Simulation summary

Calculations on orthorhombic NbVNiRh (#47) with r²SCAN yield a main component Vzz of the EFG tensor at Rh of 1.57 ×10²¹ V/m² and an electric field gradient asymmetry η at the rhodium nucleus of 0.67.
Calculations on cubic MgCo2S4 (magnesium cobalt sulfide) (#227) with HSE06 yield a theoretical electronic band gap of 1.9 eV.
Calculations on tetragonal ZrMnSb (#129) with PBEsol+DMFT yield a theoretical electronic band gap of 0.0 eV.
With r2SCAN+SOC, we obtain for holes in CaCrO4 (Cmcm) a maximum PF/τ at 300 K of 16 ×10¹⁰ W/(m K² s), a maximum PF/τ at 600 K of 29 ×10¹⁰ W/(m K² s) and a maximum PF/τ at 900 K of 35 ×10¹⁰ W/(m K² s).
Calculations on orthorhombic LaCo2GaN (#63) with r²SCAN yield a D(EF) of 0.42 per eV per atom.
With r2SCAN+rVV10, we obtain for triclinic C15H11NO2S (#2) an E_above_hull of 209 meV atom⁻¹, a cohesive energy per atom of 5.27 eV atom⁻¹ and a calculated density of 1.49 g cm⁻³.
Calculations on AgCuRhTiO4 (Pm) with r2SCAN+U (remark: the magnetic order is undecided) yield a maximum magnetic moment on an individual atom of 0.31 μ_B, a μ0M of 0.00 T, a magnitude of the spin polarization at the Fermi level of 8 % and an energy gain of the FM state over the most stable alternative spin configuration of 0.0 meV per magnetic atom.
In the lab, Rb2S2 (phase not stated) shows a density of 2.79 g/cm³. Calculations on orthorhombic Rb2S2 (rubidium disulfide) (#71) with r2SCAN+rVV10 yield an E_above_hull of 15 meV atom⁻¹, a cohesive energy per atom of 3.04 eV atom⁻¹ and a calculated density of 2.68 g cm⁻³.
Calculations on tetragonal MoAgZn2 (#123) with r²SCAN yield a main component Vzz of the EFG tensor at Zn of -2.82 ×10²¹ V/m², an electric field gradient asymmetry η at the zinc nucleus of 0.00, a Zn NQCC (absolute value) of 8.33 MHz and a highest ν_NQR(Zn) of 2.50 MHz.
With r2SCAN+rVV10, we obtain for Ta3WS8 (Imm2) a theoretical electronic band gap of 0.0 eV.
Calculations on cubic ScHfNiIr (#216) with r²SCAN yield an Im ε_inter at ħω = 3 eV of 8.6 and an Im ε_inter at ħω = 5 eV of 13.
Calculations on Ge on Ga's site in amorphous Ga2O3 (mean over sites) with HSE06 (remark: this method failed its lab check; a learned potential made the glass) yield a (0/1-) thermodynamic transition level above the valence band edge of 3.18 eV, a (0/1-) thermodynamic transition level below the conduction band edge of 0.57 eV, a (1+/1-) thermodynamic transition level above the valence band edge of 3.61 eV and a (1+/1-) thermodynamic transition level below the conduction band edge of 0.13 eV.